According to HSE06, Ca2La2Mn2O9 (space group P321) has a unit cell volume (Z = 3) of 576.5 Å³. At the r²SCAN+U level, rhombohedral Ba2Mn(BO3)2 (space group R-3m, rhombohedral) shows a unit cell volume (hexagonal axes) of 427.0 Å³, a number of atoms in the cell of 33 and a volume per atom of 12.94 Å³. At the PBEsol level, tetragonal TaRuRhGe (space group I-4m2, tetragonal) shows a unit cell volume of 116.0 Å³, a number of formula units Z of 2 and a volume per atom of 14.50 Å³. At the r²SCAN+SOC level, orthorhombic Ta2TiMoSi4 (space group Pmm2, orthorhombic) shows a unit cell volume (Z = 1) of 122.3 Å³. According to r²SCAN+rVV10, monoclinic La4Bi2AsSe (space group P2/m, monoclinic) has a unit cell volume (Z = 1) of 259.0 Å³. At the r2SCAN level, monoclinic NiTi4S8 (space group C2/m, monoclinic) shows a unit cell volume of 458.9 Å³, a number of atoms in the cell of 26 and a volume per atom of 17.65 Å³. According to r²SCAN+rVV10, monoclinic Mg2Cd3TeS4 (space group Cm, monoclinic) has a unit cell volume of 511.0 Å³, a number of atoms in the cell of 20 and a volume per atom of 25.55 Å³. According to r2SCAN, orthorhombic HfTiAu8Zn6 (space group Cmmm, orthorhombic) has a unit cell volume of 521.1 Å³, a number of formula units Z of 2 and a volume per atom of 16.28 Å³. At the r2SCAN level, monoclinic Mg2Ag5Au5 (space group C2/m, monoclinic) shows a unit cell volume (Z = 2) of 416.6 Å³ and a volume per atom of 17.36 Å³. At the PBEsol level, Ca2AlGaAs2O2 (space group Cm) shows a unit cell volume of 590.0 Å³ and a number of atoms in the cell of 32. According to PET-MAD-S 1.6 (machine-learned potential), Cs2KAgF6 (space group Fm-3m) has a unit cell volume (Z = 4) of 789.7 Å³. At the PBEsol level, rhombohedral Ba6IrPt (space group R-3, rhombohedral) shows a unit cell volume (hexagonal axes, 24 atoms) of 1089 Å³. According to r2SCAN, orthorhombic Sr6Zn5Al (space group Cmmm, orthorhombic) has a unit cell volume (Z = 2) of 711.8 Å³. According to r2SCAN, zinc blende SnGe has a unit cell volume (8 atoms) of 229.5 Å³. According to r2SCAN, cubic Ba2PbHfO6 (space group Fm-3m, cubic) has a unit cell volume (40 atoms) of 604.4 Å³. According to MS-PBEl, cubic BaSrCuAg (space group F-43m, cubic) has a unit cell volume (16 atoms) of 498.1 Å³.